Calculated properties

Mn2CuGe (P4/mmm)
functional: r2SCAN meta-GGA
modulus of elasticity in shear: 62.5 GPa
Young's modulus (Y): 155 GPa
Poisson's ratio: 0.24
calculated density: 7.46 g cm⁻³
bulk modulus under hydrostatic loading: 101 GPa
AU: 0.45